CrPSeS3 [C2/m] | r2SCAN+rVV10 | electron effective mass along [010] 0.65 m0 | electron effective mass m_e* along the a direction 1.0 m0 | effective electron mass along c* 16 m0
Li2TlCrBr6 [R3] | r2SCAN+U+rVV10 | electron eff. mass (ab plane) 2.1 m0 | electron m* (∥ c) 3.0 m0
RbDyO2 [R-3m] | r²SCAN | electron eff. mass (ab plane) 0.56 m0 | electron m* (∥ c) 0.64 m0
CsTlHgCl4 [P21/m] | r2SCAN+rVV10 | electron effective mass along [010] 1.1 m0 | effective electron mass at 6° to the c direction 1.7 m0 | m_n* at 6° to the bc-plane normal 7.0 m0